Simulation summary

r²SCAN run on C14 TaCr2, (21-30) facet, no spin finished: electron work function = 4.35 eV